Computed values

| formula | symmetry | theory | remark | result |
|---|---|---|---|---|
| triclinic Cs2NaOsO6 | P1 | DFT-r2SCAN | the magnetic order is undecided | net moment 1.0 μB/formula unit |
| rhombohedral Pd2GaSn3 | R3m | DFT-r2SCAN | - | magnetic moment 0.00 μB per formula unit |
| PtTe | R-3m | rev-vdW-DF2 | - | net moment 0.00 μB per formula unit |
| trigonal Mg2Al2Se5 | P-3m1 | r²SCAN+rVV10 | - | total spin moment 0.00 μB per formula unit |